DFT results

Crystal	Space group	Functional	Result
Co5SiP2	P-4m2	r²SCAN+rVV10	unit cell volume (Z = 10) 869.6 Å³; volume per atom 10.87 Å³
AlSb	-	DFT-PBEsol	unit cell volume (8 atoms) 233.4 Å³
NbCo7P24	R-3, #148	DFT (r2SCAN)	unit cell volume (hexagonal axes, Z = 3) 1430 Å³; volume per atom 14.90 Å³
Ba4Fe2Te4Br5	I4/m, #87	r²SCAN+rVV10	unit cell volume (30 atoms) 1037 Å³